DFT results

crystal, symmetry, functional, result
CuGaTeS, Cc, r2SCAN+rVV10, unit cell volume (16 atoms) 357.6 Å³
strontium orthovanadate, R-3m, HSEsol, "unit cell volume (hexagonal axes, 39 atoms) 531.2 Å³; volume per atom 13.62 Å³"
ZrGa2, Cmmm, PBEsol, volume of the conventional unit cell 207.9 Å³; number of atoms in the cell 12; volume per atom 17.32 Å³
Pb3ZrSn2O9, Cm, r2SCAN, volume of the unit cell (30 atoms) 424.3 Å³